DFT results

r²SCAN run on FeB-type hafnium monosilicide, dilute substitutional B impurity at the Si site (B_Si) (remark: with a chemical potential of -0.93 eV for the replaced atom) finished: solution energy relative to the elemental solute = -0.26 eV
r²SCAN run on face-centered cubic iridium, isolated Ba impurity (remark: it replaces Ir) finished: solution energy relative to the elemental solute = 5.58 eV, E_sol at the solubility limit = 6.67 eV, ΔV = 13.5 Å³ per solute atom, vacancy–solute binding energy at the most strongly binding neighbor site = 1.88 eV
r²SCAN run on monoclinic Nb6C5 (C2/m), dilute Co solute (remark: it replaces Nb; with a chemical potential of -1.28 eV for the replaced atom) finished: solution energy relative to the elemental solute = 1.95 eV
r²SCAN run on Mo2Ga2C (P63/mmc), isolated Ge impurity (remark: it replaces Ga; with a chemical potential of -0.18 eV for the replaced atom) finished: solution energy relative to the elemental solute = -0.11 eV
r²SCAN run on AlB2-type yttrium diboride (P6/mmm), dilute substitutional Ta impurity at the Y site (Ta_Y) (remark: with a chemical potential of -0.08 eV for the replaced atom) finished: solution energy relative to the elemental solute = -0.40 eV
r²SCAN run on β1-Cu3Al (Fm-3m), dilute Zr solute (remark: it replaces Al; with a chemical potential of -0.61 eV for the replaced atom) finished: solution energy relative to the elemental solute = 0.59 eV
r²SCAN run on ScRh6P4 (P-6), isolated Mn impurity (remark: it replaces Rh; with a chemical potential of -0.95 eV for the replaced atom) finished: solution energy relative to the elemental solute = -0.62 eV
r²SCAN run on TaNiB2 (Pnma), isolated Al impurity (remark: it replaces Ta; with a chemical potential of -1.97 eV for the replaced atom) finished: solution energy relative to the elemental solute = 0.49 eV
r²SCAN+rVV10 run on SrMnBi2 (I4/mmm), isolated Al impurity (remark: it replaces Mn; with a chemical potential of -0.19 eV for the replaced atom) finished: solution energy relative to the elemental solute = 0.49 eV